Computed values

We ran a dielectric-dependent hybrid+SOC on the YScO3–CaZrO3 heterointerface (substrate: SrTiO3(001)) (remark: this method failed a lab check: barrier for electrons) and found that its CBM of CaZrO3 relative to YScO3 is -1.153 eV.